DFT results

We ran r2SCAN+rVV10 on I4_1/amd Mo2N (001) on top of C2/m CuAl (001) and found that its ideal work of separation (W_sep) is 2.76 J/m², its minimum distance across the interface d_min is 1.97 Å and its ΔΦ (Mo2N relative to CuAl) is -0.72 eV.
We ran r2SCAN+rVV10 on I-42d CaGeN2 (001) on top of Pm-3m SrTiO3 (100) and found that its ideal work of separation (W_sep) is 2.30 J/m², its minimum distance across the interface d_min is 1.79 Å and its interfacial dipole energy is 0.0872 eV.
When AgMg (110) on B-ended HfB2 (0001) is calculated with r2SCAN+rVV10, the separation work is 3.21 J/m², the work of adhesion (capped at twice the metal surface energy) is 2.18 J/m², the wetting angle θ is 0 deg and the separation between the metal and substrate slabs is 2.02 Å.
We ran r2SCAN+rVV10 on Fm-3m NbN(100) on C2/c SrGeO3(10-1) (remark: this method failed a lab check: work of separation) and found that its ideal work of separation (W_sep) is 1.19 J/m².
When Pnma YF3 (101) on top of R-3m YOF (0001) is calculated with r2SCAN+rVV10, the ideal work of separation (W_sep) is 0.823 J/m², the minimum distance across the interface d_min is 2.26 Å and the interfacial dipole energy is 0.521 eV.
We ran r2SCAN+rVV10 on R-3m GaGeTe (0001) on top of Fm-3m SrO (100) and found that its ideal work of separation (W_sep) is 0.313 J/m², its minimum distance across the interface d_min is 3.53 Å and its interfacial dipole energy is 0.387 eV.
We ran r2SCAN+rVV10 on P6_3/mmc AlTi4N3 (0001) on top of P4/nmm TaMoN (001) and found that its ideal work of separation (W_sep) is 3.31 J/m², its minimum distance across the interface d_min is 2.12 Å and its ΔΦ (AlTi4N3 relative to TaMoN) is 2.17 eV.
When Im-3m Ra (110) on top of Im-3m W (110) is calculated with r2SCAN+rVV10, the ideal work of separation (W_sep) is 1.78 J/m², the minimum distance across the interface d_min is 3.10 Å and the ΔΦ (Ra relative to W) is -2.64 eV.
We ran r2SCAN+rVV10 on R-3c Ga2O3 (01-12) on top of F-43m LiZnN (110) and found that its ideal work of separation (W_sep) is 2.18 J/m², its minimum distance across the interface d_min is 1.80 Å and its interfacial dipole energy is 1.22 eV.
We ran r2SCAN+rVV10 on Pm-3n V3Si (110) on top of P6_3/mmc Ti3AlC2 (0001) and found that its ideal work of separation (W_sep) is 4.18 J/m², its minimum distance across the interface d_min is 2.39 Å and its ΔΦ (V3Si relative to Ti3AlC2) is 0.0895 eV.
We ran r2SCAN+rVV10 on Fd-3m LaPt2 (111) on top of Fm-3m Li2O (111) (remark: this method failed a lab check: work of separation) and found that its ideal work of separation (W_sep) is 1.24 J/m².
We ran r2SCAN+rVV10 on P4_2/mnm MgSb2O6 (001) on top of P4_2/mnm MgF2 (100), lattice match 2 and found that its ideal work of separation (W_sep) is 0.787 J/m², its minimum distance across the interface d_min is 2.05 Å and its interfacial dipole energy is -1.21 eV.
When P6/mmm SrPd5 (10-10) on top of R-3m B6O (10-11) is calculated with r2SCAN+rVV10 (remark: this method failed a lab check: work of separation), the ideal work of separation (W_sep) is 2.95 J/m².
We ran r2SCAN+rVV10 on Pnma PtSi(011) on Fm-3m Au(111) and found that its ideal work of separation (W_sep) is 2.32 J/m², its minimum distance across the interface d_min is 2.38 Å and its ΔΦ (PtSi relative to Au) is -0.130 eV.
We ran r2SCAN+rVV10 on P4mm PbTiO3(100) on Pnma Sb2Se3(100) and found that its ideal work of separation (W_sep) is 0.40 J/m², its minimum distance across the interface d_min is 2.69 Å and its interfacial dipole energy is 0.33 eV.
When Fm-3m YN (100) on top of Fdd2 Ag2O3 (010) is calculated with r2SCAN+rVV10, the ideal work of separation (W_sep) is 3.49 J/m², the minimum distance across the interface d_min is 1.44 Å and the interfacial dipole energy is -2.39 eV.
We ran r2SCAN+rVV10 on F-43m InP(110) on P-4m2 AlGaAs2(112) [zincblende (110)], fit 2 and found that its ideal work of adhesion is 1.83 J/m², its closest atomic contact across the interface is 2.35 Å and its dipole at the interface is -0.11 eV.
We ran r2SCAN+rVV10 on I4_1/amd Sn (100) on top of Pnma LaScO3 (001) (remark: this method failed a lab check: work of separation) and found that its ideal work of separation (W_sep) is 0.858 J/m².
When Fm-3m Al (110) on top of R3m RbIO3 (11-20) is calculated with r2SCAN+rVV10 (remark: this method failed a lab check: work of separation), the ideal work of separation (W_sep) is 2.37 J/m².
We ran r2SCAN+rVV10 on F-43m SiC (110) on top of Pnma CaSc2O4 (100), lattice match 2 and found that its ideal work of separation (W_sep) is 1.30 J/m², its minimum distance across the interface d_min is 1.70 Å and its interfacial dipole energy is 2.39 eV.
We ran r2SCAN+rVV10 on Pmmn Cu3Al (001) on top of P6/mmm YCu5 (10-10) and found that its ideal work of separation (W_sep) is 3.09 J/m², its minimum distance across the interface d_min is 2.42 Å and its ΔΦ (Cu3Al relative to YCu5) is 1.36 eV.
We ran r2SCAN+rVV10 on Y (0001) on YF3 (010) (remark: this method failed a lab check: a work of adhesion's change between two substrates) and found that its separation work is 0.90 J/m², its work of adhesion (capped at twice the metal surface energy) is 0.90 J/m² and its wetting angle θ is 105 deg.
When R-3m RbLaO2(0001) on Fm-3m Cs2TeBr6(111) is calculated with r2SCAN+rVV10, the ideal work of separation (W_sep) is 0.29 J/m², the minimum distance across the interface d_min is 3.50 Å and the interfacial dipole energy is -2.00 eV.
When Fm-3m CsF(100) on Cmcm SnSe(010) is calculated with r2SCAN+rVV10, the ideal work of separation (W_sep) is 0.324 J/m², the minimum distance across the interface d_min is 3.27 Å and the interfacial dipole energy is -0.750 eV.
When Cmcm ScSi(001) on P63mc GaN(10-10) is calculated with r2SCAN+rVV10 (remark: this method failed a lab check: work of separation), the ideal work of separation (W_sep) is 1.92 J/m².
We ran r2SCAN+rVV10 on P6/mmm HfB2 (0001) on top of P6_3/mmc Hf (0001) and found that its ideal work of separation (W_sep) is 8.38 J/m², its minimum distance across the interface d_min is 2.50 Å and its ΔΦ (HfB2 relative to Hf) is 1.59 eV.
We ran r2SCAN+rVV10 on R-3m Bi (0001) on top of Pnma Sb2S3 (100) (remark: this method failed a lab check: work of separation) and found that its ideal work of separation (W_sep) is 0.27 J/m².
We ran r2SCAN+rVV10 on Fm-3m Ag (111) on top of Pca2_1 ZrO2 (210) (remark: this method failed a lab check: work of separation) and found that its ideal work of separation (W_sep) is 0.838 J/m².
We ran r2SCAN+rVV10 on Rh(001) on MgF2(110) (rutile structure) (remark: this method failed a lab check: a work of adhesion's change between two substrates) and found that its separation work is 0.71 J/m², its work of adhesion (capped at twice the metal surface energy) is 0.71 J/m² and its wetting angle θ is 140 deg.
We ran r2SCAN+rVV10 on Fm-3m K2O (110) on top of I4/mmm SrO2 (001) and found that its ideal work of separation (W_sep) is 0.591 J/m², its minimum distance across the interface d_min is 2.43 Å and its interfacial dipole energy is -1.61 eV.
We ran r2SCAN+rVV10 on Fm-3m NaI (100) on top of P2_1/c Ba3P14 (010) and found that its ideal work of separation (W_sep) is 0.221 J/m², its minimum distance across the interface d_min is 2.79 Å and its interfacial dipole energy is -0.722 eV.
We ran r2SCAN+rVV10 on P6_422 TaSi2 (0001) on top of Fm-3m Co (111) and found that its ideal work of separation (W_sep) is 4.87 J/m², its minimum distance across the interface d_min is 2.30 Å and its ΔΦ (TaSi2 relative to Co) is -0.84 eV.